First-principles data

According to r²SCAN+rVV10, NaZrBr4 (P2/m) has a magnetization M of 0.00 Bohr magnetons per atom.
According to MS-PBEl, MnAuO2 (C2/m, #12) (remark: not the ground state) has a magnetization M of 1.00 Bohr magnetons per atom.
According to r2SCAN, In2Zn2Au3 (C2/m, #12) (remark: elastically unstable) has an elastic constant C46 of -21.5 GPa.
At the r2SCAN level, GaRu5Hf2B2 (P4/mbm, #127) shows a density of states at the Fermi level with spin-orbit coupling of 0.59 per eV per atom.
At the PBEsol level, MgCd2Zn2O5 (R3m) shows a calculated E_g^dir of 0.254 eV.
According to r2SCAN, EuNaAsS4 (Ama2, #40) has an energy above the ground-state hull of 14 meV atom⁻¹, an atomisation energy per atom of 3.69 eV per atom and a density of 3.72 g/cm3.
According to r2SCAN, Cr2BeB2 (P4/mbm) has a DOS at E_F of 0.31 per eV per atom.
At the r2SCAN level, Ni9SnSi2 (P4/mmm) shows a width of the hyperbolic region of 0.00 eV and an average imaginary part of the interband relative permittivity (800–2500 nm) of 61.
According to r²SCAN+rVV10, Sr4As2O (I4/mmm) has a density of states effective mass for electrons of 0.35 mₑ, an effective density of states at the conduction band edge at 300 K of 5.1e+18 cm⁻³, an energy separation to the next conduction band of 0.64 eV, a hole eff. mass of 0.99 mₑ, a m_h* (DOS) of 2.3 mₑ and a hole effective density of states (Nv) at 300 K of 8.6e+19 cm⁻³.
At the a dielectric-dependent hybrid+SOC level, the AgNbO3/KTaO3 heterojunction on a (001) KTaO3 substrate (remark: this method failed a lab check: barrier for electrons) shows a conduction band discontinuity ΔE_c (positive if higher in KTaO3) of 0.671 eV.
At the r2SCAN level, ZrSc3 (P-6m2, #187) shows a 3d orbital population per Sc atom (occupied states) of 1.8, a DOS-weighted average of E − E_F over occupied Sc 3d states of -0.93 eV, a 4d orbital population per Zr atom (occupied states) of 3.2 and a DOS-weighted average of E − E_F over occupied Zr 4d states of -1.16 eV.
According to r²SCAN+U, Fe2CoSr3O9 (C2/m, #12) has an elastic constant C46 of 7.6 GPa.
At the AM05 level, Al3NiRu2 (P4/mmm, #123) (-0.8% [001] uniaxial strain) shows a mean atomic volume of 12.7 Å³/atom.
At the r2SCAN level, SnAg2BaGe (I4mm, #107) shows a real dielectric function ε_1(633 nm) of 3.3 and a dielectric loss factor ε″ at 633 nm wavelength of 12.
At the r2SCAN level, europium iron arsenide (I4/mmm, #139) shows a lightness in the CIE L*a*b* color space of 74, a color coordinate a* of 2, a b* (CIELAB color) of 3 and a CIELAB chroma C* of 4.
At the r²SCAN+rVV10 level, C14H14N2O2S (P-1, #2) shows a m_h* along [1−11] of 3.2 mₑ.
At the r²SCAN+rVV10 level, Cmc21 Rb2S3(100) on I-42d CuAlTe2(110) shows an interface separation energy of 0.661 J/m^2, a shortest interatomic distance across the interface of 2.23 Å and an interface dipole potential of -1.24 eV.
According to r²SCAN+U, barium nickel trioxide (P6_3cm, #185) (temperature: 300) has a largest principal value of the r2SCAN+U BTE lattice thermal conductivity tensor at 300 K of 38.22 W/m-K, a directionally averaged isotopically pure lattice thermal conductivity κ_lat at 300 K from the Boltzmann transport equation with r²SCAN+U of 15.89 W/m-K, a Γ_4ph/Γ_total of heat-carrying phonons at 300 K (r2SCAN+U, BTE) of 12.6 %, a MFP above which phonons contribute half of κ_L at 300 K from the Boltzmann transport equation with r²SCAN+U of 19.3 nm, a κ_L along a at 300 K (BTE, r2SCAN+U) of 2.68 W/m-K and a b-axis κ_L at 300 K from the phonon BTE with r2SCAN+U of 2.68 W/m-K.
According to r2SCAN, ZCTC (I-4, #82) has a 2p orbital population per N atom (occupied states) of 3.8, a band center ε_2p − E_VBM of occupied N states of -3.53 eV, a 3p orbital population per S atom (occupied states) of 4.3 and a band center ε_3p − E_VBM of occupied S states of -1.95 eV.
According to r2SCAN, Sc3FeIn3Ge2 (P-62m) has an average net Bader charge per Sc atom of 1.49 e, an average net Bader charge per Fe atom of -0.75 e, an average net Bader charge per In atom of -0.21 e and an average net Bader charge per Ge atom of -1.55 e.
According to HSE06, Ba(BF4)F (Pmn21) has an ε_inf of 2.10, an index of refraction of 1.45, a Δn of 0.015, a normal-incidence reflectivity from ε_∞ of 0.033 and an electronic polarizability volume of 6.07 Å³ per formula unit.
At the r²SCAN+U level, Sc2MnTeO8 (Cmmm, #65) (at 300 kelvin) shows a κ_L,a of 22 W/m-K, a b-axis lattice thermal conductivity of 15 W/m-K and a κ_L,c of 28 W/m-K.
According to r2SCAN, amorphous Co75Ti14B11 (remark: a learned potential made the glass; this method failed its lab check) has a lattice thermal conductivity κ_L at 300 K of 0.95 W/m-K.
At the r2SCAN level, Ba3Pb5 (Cmcm) shows an intensity reflection coefficient at 450 nm of 53 %, an intensity reflection coefficient at 550 nm of 55 %, an intensity reflection coefficient at 633 nm of 55 % and an intensity reflection coefficient at 650 nm of 55 %.